Simulation summary

With r2SCAN+U+rVV10, we obtain for VTl$_{4}$Br$_{6}$ (Im$\bar{3}$m) a calculated band gap of 1.94 eV.
With DD-r2SCANH with spin-orbit coupling, we obtain for bismuth bromide (C2/m) a calculated band gap of 3.18 eV.
Calculations on V$_{2}$CN (P$\bar{6}$m2) with vdW-DF2 yield a formation energy of -0.88 eV atom⁻¹.
With the learned potential PET-OMATPES, at its own relaxed structure and not DFT's, we obtain for OsMn$_{2}$Rb$_{2}$O$_{6}$ (P$\bar{3}$1m) a MLIP-relaxed volume of 14.80 Å3/atom, a MLIP formation energy (MLIP-relaxed structures) of -1.641 eV atom⁻¹ and a machine-learned force field energy above the hull of competing phases at MLFF-optimised geometries of 164 meV per atom.
Calculations on ordered Cd$_{0.25}$Zn$_{0.75}$O (P$\bar{4}$3m) (lattice fixed to that of MgZn$_{3}$O$_{4}$) with PBEsol yield a mean NN distance of 1.952 angstrom and a ⟨d$_{NN}$⟩ (Cd site, 4-fold coordination) of 2.116 angstrom.
With r2SCAN, we obtain for beryllium metaphosphate (P6$_{2}$22) a crystal density of 1.32 g cm⁻³, a formation energy ΔE$_{cp}$ relative to the most competing phases of 40 meV per atom and an E$_{coh}$ of 5.53 eV atom⁻¹.
Calculations on fcc silver ([001]–[110] shear strain: +1.5%) with r2SCAN yield a Fermi-surface average of v$_{F}$ of 14.67 10⁵ m/s, a direction-averaged Drude plasma frequency of 9.313 eV, a mean ρ$_{0}$ × λ over crystal directions of 8.561 10⁻¹⁶ Ω m² and a τ$_{shear}$ of 0.321 GPa. Experimentally, unstrained Ag (Fm-3m) has a plasma energy of 9.1 eV (300 K, infrared Drude fit).
With PBEsol, we obtain for Rh$_{2}$MgSi (Fm$\bar{3}$m) a cell volume per atom of 13.1 Å3/atom.
Calculations on RbI$_{2}$Br (Pnma) with r2SCAN+rVV10 yield a formation energy of -1.01 eV atom⁻¹.
With HSE06, we obtain for NaCN (Imm2) a formation energy of -0.19 eV atom⁻¹. In experiments on NaCN (III), the formation enthalpy is -21.46 kcal/mol.
With PBE+D3(BJ), we obtain for W4S3O5 (Cm) a calculated minimum vertical band gap of 1.299 eV.
Calculations on Ag2Mg3C9Cl8 (P-3m1) with r2SCAN+rVV10 yield a net magnetic moment μ of 0.00 Bohr magnetons per atom.
Calculations on silicon dicarbodiimide (P$\bar{4}$n2) with PBE yield a cell volume per atom of 20.3 Å3/atom.
With PET-OMat-S (machine-learned potential), we obtain for GaBP$_{2}$ (P3m1) ((0001)-plane biaxial strain: +1.2%) a mean κ$_{lat}$ (T = 300 K) of 36.72 W/m-K, a phonon thermal conductivity κ$_{ph}$ in the plane normal to c at 300 K of 37.26 W/m-K, a lattice thermal conductivity parallel to c (300 K) of 35.63 W/m-K and a mean phonon thermal conductivity κ$_{ph}$ at 300 K, excluding phonon-isotope scattering of 38.67 W/m-K.
Calculations on CuIr (P$\bar{6}$m2) with BLYP yield a density of electronic states g(E) within roughly 0.2 eV on either side of the Fermi level of 1.139 states/eV per atom, a Fermi-surface average of v$_{F}$ of 3.094 10⁵ m/s, a direction-averaged Drude plasma frequency of 6.254 eV, a ħω_p,ab of 7.094 eV, a ħω_p,c of 4.084 eV and a mean ρ$_{0}$ × λ over crystal directions of 6.411 10⁻¹⁶ Ω m².
With Boltzmann equation in PET-MAD, on a structure that the potential relaxed and DFT didn't, we obtain for LaGaGeI (R-3m) (temperature: 300) a mean LTC at 300 K (phonon Boltzmann equation, machine-learned force field) of 4.06 W/m-K, a mean phonon thermal conductivity κ$_{ph}$ at 300 K for isotopically pure material (Boltzmann transport, machine-learned force field) of 4.09 W/m-K, an average fractional linewidth Γ/ω at T = 300 K from the phonon BTE with an ML potential of 1.2 %, an off-diagonal fraction κ$_{OD}$/κ$_{L}$ at 300 K (phonon Boltzmann transport, MLFF) of 1 % and a MLIP-BTE mean free path Λ$_{50}$ at 50% thermal conductivity accumulation at 300 K of 55.2 nm.
With HSE06, we obtain for lead titanate (Cmcm) a high-frequency dielectric constant ε$_{∞}$ of 4.57, a wavenumber of the lowest optical phonon at the Γ point of -113 cm-1 and a wavenumber of the highest vibrational mode at the Brillouin zone center with TO–LO splitting of 902 cm-1. Measurements on PbTiO3 (P4mm) find an electronic permittivity of 7 (300 K).
Calculations on Mn$_{2}$CsAsTe (I4mm) with r2SCAN+rVV10 yield a formation energy of -0.80 eV atom⁻¹.
With PBE, we obtain for neutral interstitial lithium in TiZrHf$_{2}$O$_{8}$ (Cmm2) (supercell of 24 atoms) a largest host-atom relaxation distance of 0.163 angstrom.
With HSE06, we obtain for Rh2UO6 (P42/mnm) a calculated E$_{g}$ (direct) of 2.19 eV.
With PBEsol on HSE06 bands + SOC, we obtain for cubic cadmium sulfide (F$\bar{4}$3m) a one-third of the trace of the electron mobility tensor at 300 K of 384.8 cm²/(V s) and a hole mobility at 300 K averaged over x, y and z of 29.23 cm²/(V s). In experiments on CdS (F-43m), the electron mobility is 20 cm²/(V s) (sphalerite). In experiments on CdS (hexagonal, P63mc), the hole mobility is 50 cm²/(V s) (300 K, highest reported).
With r2SCAN+rVV10, we obtain for tin thiohypodiphosphate (Pc) a crystal density of 3.50 g cm⁻³, a formation energy ΔE$_{cp}$ relative to the most competing phases of -26 meV per atom and an E$_{coh}$ of 3.68 eV atom⁻¹. Experiment gives Sn2P2S6 (Pc) a density of 3.54 g/cm³ (298 K).
Calculations on CaZnC2O6 (R-3) with PBE0@PBE yield a calculated minimum vertical band gap of 8.018 eV.
With PBEsol, we obtain for GaCuAg (P3m1) a second-order elastic constant C$_{13}$ of 80.40 GPa, a second-order elastic constant C$_{33}$ of 192.8 GPa, a second-order elastic constant C$_{44}$ of 24.76 GPa, a direction-averaged Drude plasma frequency of 8.416 eV, a ħω_p,ab of 8.504 eV and a ħω_p,c of 8.239 eV.
Calculations on the (102) surface plane of ordered W$_{0.5}$Mo$_{0.5}$O$_{3}$ (P2$_{1}$) with r2SCAN+rVV10 yield a surface ionisation potential from a semi-local functional of 9.01 eV and a surface semilocal EA of 6.76 eV.
With PBE+D3(BJ), we obtain for a 2D form of 3R-molybdenum disulfide (3 ML) a cleaving energy of 0.55 J/m².
Calculations on lead metastannate (Pm$\bar{3}$m) (lattice fixed to that of PbTiO$_{3}$) with BLYP (remark: doubtful) yield a hole eff. mass (directional harmonic avg.) of 0.668 m₀.
With PET-OMAD-S (machine-learned potential), we obtain for HfWVC3 (P3m1) a formation energy of -0.47 eV atom⁻¹.
With r2SCAN+rVV10, we obtain for Tl2PoBr6 (Fm-3m) a crystal density of 6.06 g cm⁻³, a formation energy ΔE$_{cp}$ relative to the most competing phases of 24 meV per atom and an E$_{coh}$ of 2.52 eV atom⁻¹.
With PBE, we obtain for BiAgSr (P6$_{3}$/mmc) a crystal density of 7.23 g cm⁻³, a formation energy ΔE$_{cp}$ relative to the most competing phases of -56 meV per atom, an E$_{coh}$ of 2.84 eV atom⁻¹ and a D(E$_{F}$) of 0.04 per eV per atom.
With PET-MAD-S 1.6 (machine-learned potential), we obtain for Pb$_{3}$PtSe$_{3}$Te (P4/mmm) a minimum optical phonon frequency ω$_{min}$ at the Γ point (imaginary modes negative) of -96.99 cm-1.
Calculations on ordered Ge$_{0.75}$Si$_{0.25}$O$_{2}$ (P2) ((001)-plane biaxial strain: +1%) with rigid-ion Morse (force field) yield a cell volume per atom of 9.2 Å3/atom.